* monoclinic Sr5Ti2N6 (C2/c), Al-on-Ti substitution (Al_Ti): r2SCAN with HSE06 band edges N_unpaired (q = +2) 1, N_unpaired (q = +1) 0.00, N_unpaired (q = 0) 1, N_unpaired (q = -1) 0.00
* α-quartz SiO2 (P3221), interstitial Pt: r2SCAN with HSE06 band edges (remark: further charges may be stable) N_unpaired (q = +2) 0.00, N_unpaired (q = +1) 1, N_unpaired (q = 0) 0.00, N_unpaired (q = -2) 0.00
* monoclinic La5O2NS4 (C2/m), C-on-N substitution (C_N): r2SCAN with HSE06 band edges (remark: further charges may be stable) N_unpaired (q = +3) 0.00, N_unpaired (q = +2) 1, N_unpaired (q = +1) 0.00, N_unpaired (q = -1) 0.00
* hexagonal Ba3(BO3)P (P63/mmc), Ba vacancy (V_Ba), 4f (1/3, 2/3, z) with z = 0.6: r2SCAN with HSE06 band edges (remark: further charges may be stable) N_unpaired (q = -1) 1, N_unpaired (q = -2) 0.00
* monoclinic LaGaTe2 (P21/m), Te vacancy (V_Te), 2e site (0.72, 0.25, 0.93): r2SCAN+rVV10 with HSE06 band edges N_unpaired (q = +2) 0.00, N_unpaired (q = +1) 1, N_unpaired (q = 0) 0.00, N_unpaired (q = -3) 1
* tetragonal Mg2HgCdSe4 (I-42m), Cd vacancy (V_Cd): r2SCAN+rVV10 with HSE06 band edges (remark: further charges may be stable) N_unpaired (q = +2) 0.00, N_unpaired (q = 0) 0.00, N_unpaired (q = -1) 1, N_unpaired (q = -2) 0.00
* monoclinic FeSbSe (P21/c), Se vacancy (V_Se): r2SCAN with HSE06 band edges N_unpaired (q = +1) 1, N_unpaired (q = 0) 2, N_unpaired (q = -1) 1
* tetragonal tin(IV) fluoride (I4/mmm), O-on-F substitution (O_F), 4c (0, 0.5, 0): r2SCAN+rVV10 with HSE06 band edges (remark: further charges may be stable) N_unpaired (q = +2) 1, N_unpaired (q = 0) 1, N_unpaired (q = -1) 0.00
* orthorhombic Cu2MgSiS4 (Pmn21), antisite Cu on the Mg sublattice (Cu_Mg): r2SCAN with HSE06 band edges N_unpaired (q = 0) 1, N_unpaired (q = -1) 0.00
* rhombohedral SrAl2Sb2O7 (R32), O vacancy (V_O), 18f (-0.0, 0.61, 0.07): r2SCAN with HSE06 band edges (remark: further charges may be stable) N_unpaired (q = +2) 0.00, N_unpaired (q = +1) 1, N_unpaired (q = 0) 0.00
* cubic MgZn7Se8 (F-43m), N-on-Se substitution (N_Se), 16e site (0.13, 0.13, 0.13): r2SCAN with HSE06 band edges (remark: further charges may be stable) N_unpaired (q = 0) 1, N_unpaired (q = -1) 0.00
* monoclinic Tm4O4(BO3)Cl (P21/c), O interstitial (O_i): r2SCAN with HSE06 band edges N_unpaired (q = +1) 1, N_unpaired (q = 0) 0.00, N_unpaired (q = -1) 1, N_unpaired (q = -2) 0.00
* Tl2SiS3 (P-1), Tl on S's site, site 2i at 0.13 0.51 0.23: r2SCAN+rVV10 with HSE06 band edges (remark: further charges may be stable) N_unpaired (q = +3) 0.00, N_unpaired (q = +2) 1, N_unpaired (q = +1) 0.00, N_unpaired (q = 0) 1, N_unpaired (q = -1) 0.00, N_unpaired (q = -2) 1
* triclinic Y4Hf3O12 (P-1), Cl-on-O substitution (Cl_O), Wyckoff position 2i (0.48, 0.12, 0.41): r2SCAN with HSE06 band edges N_unpaired (q = +1) 0.00, N_unpaired (q = 0) 1, N_unpaired (q = -1) 0.00
* tetragonal Cu2InAlS4 (I-4), Sn-on-In substitution (Sn_In): r2SCAN with HSE06 band edges N_unpaired (q = +1) 0.00, N_unpaired (q = 0) 1, N_unpaired (q = -1) 0.00
* AlTaO4 (Pbcn), W on Ta's site: r2SCAN with HSE06 band edges N_unpaired (q = +1) 0.00, N_unpaired (q = 0) 1, N_unpaired (q = -1) 2, N_unpaired (q = -2) 3
* trigonal Mg2SeS (P3m1), Mn-on-Mg substitution (Mn_Mg), 1b position, fractional coordinates 1/3, 2/3, 0.48: r2SCAN with HSE06 band edges N_unpaired (q = +1) 4, N_unpaired (q = 0) 5
* 10H-zinc sulphide, Zn vacancy (V_Zn), 2b position, fractional coordinates 1/3, 2/3, 0.1: r2SCAN with HSE06 band edges N_unpaired (q = +2) 0.00, N_unpaired (q = -1) 1, N_unpaired (q = -2) 0.00
* monoclinic Mg3TeSe2 (Cc), vanadium-on-Mg substitution, on the 4a site, fractional coordinates 0.03, 0.41, 0.02: r2SCAN+rVV10 with HSE06 band edges N_unpaired (q = +1) 2, N_unpaired (q = 0) 3, N_unpaired (q = -1) 4
* Zn3BeSe4 (P-43m), Zn vacancy: r2SCAN with HSE06 band edges (remark: further charges may be stable) N_unpaired (q = +2) 0.00, N_unpaired (q = 0) 0.00, N_unpaired (q = -1) 1, N_unpaired (q = -2) 0.00
* chalcopyrite MgSnP2, O-on-P substitution (O_P): r2SCAN with HSE06 band edges N_unpaired (q = +1) 0.00, N_unpaired (q = 0) 1, N_unpaired (q = -1) 0.00
* Sr2GaSiP (P21/m), Cr on Ga's site: r2SCAN+rVV10 with HSE06 band edges N_unpaired (q = 0) 3, N_unpaired (q = -1) 4
* Tc3Se4I (P21/c), Tc vacancy, site 4e at 0.04 0.06 0.66: r2SCAN+rVV10 with HSE06 band edges (remark: further charges may be stable) N_unpaired (q = +1) 0.00, N_unpaired (q = 0) 1
* monoclinic Cu2SiS3 (Cc), Ni-on-Cu substitution (Ni_Cu), on the 4a site, fractional coordinates 0, 0.25, 0.5: r2SCAN with HSE06 band edges N_unpaired (q = +1) 2, N_unpaired (q = 0) 1, N_unpaired (q = -1) 0.00